DFT-r2SCAN gives orthorhombic Cu4Zr3Si4(100) (No. 71) (Cu4Zr3Si4 termination above Cu4Zr3Si4) a surface energy of 2.00 J/m^2.

MACE-MPA-0 (machine-learned potential) predicts that the (100) surface of PbB2Se4 (I422) (7.4 Å film) has a surface energy of 0.19 J/m^2.

r2SCAN+U predicts that tetragonal CuK3O3(100) (No. 136) has a surface energy of 0.41 J/m^2.

DFT-r2SCAN predicts that hexagonal PbZn2N(10-12) (No. 194) has a surface energy of 0.38 J/m^2.

DFT-r2SCAN gives tetragonal BePd2(103) (No. 139) (Pd termination above Be) a surface energy of 1.71 J/m^2.

DFT-r2SCAN gives orthorhombic PbGa5(001) (No. 65) (remark: perhaps lowered by a distortion) a surface energy of 0.47 J/m^2.

DFT-r2SCAN gives orthorhombic VBa2N3(010) (No. 64) a surface energy of 0.50 J/m^2.

DFT (LDA) predicts that orthorhombic CdPb2SSe2(010) (No. 44) (8.9 Å slab) (remark: doubtful: it includes the strain energy of another functional's geometry) has a surface energy of 0.36 J/m^2.

DFT-r2SCAN predicts that the (105) surface of BaNdAlO4 (I4mm) (remark: may be polar) has a surface energy of 1.57 J/m^2.

SevenNet-l3i5 (machine-learned potential) predicts that tetragonal InRh2La2(100) (No. 127) (7.6 Å slab) has a surface energy of 0.71 J/m^2.

DFT (LDA) gives rhombohedral Al2Ga2Co3(0001) (No. 166) (12.8 Å slab) (remark: doubtful: it includes the strain energy of another functional's geometry) a surface energy of 1.68 J/m^2.

r2SCAN+SOC gives the (010) surface of imiterite (Ag2HgS2) (P21/c) (3.9 Å film) (remark: doubtful: it includes the strain energy of another functional's geometry) a surface energy of 0.54 J/m^2.

DFT-r2SCAN gives the (11-20) surface of BaCu4Ge2 (R-3m) a surface energy of 0.86 J/m^2.

DFT-r2SCAN gives the (112) surface of ScTi4Co3Pd12 (P4mm) a surface energy of 2.06 J/m^2.

r2SCAN+rVV10 gives orthorhombic CrVO4H2(011) (No. 31) (remark: may be polar) a surface energy of 1.43 J/m^2.

DFT-r2SCAN gives orthorhombic TiThN2(101) (No. 59) a surface energy of 1.68 J/m^2.